DFT results

Formula; Space group; Functional; Conventional cell volume (Z = 2) [Å³]; Volume per atom [Å³]
Li2GeI4; C2/m, no. 12; PBEsol; 420.1; 30.01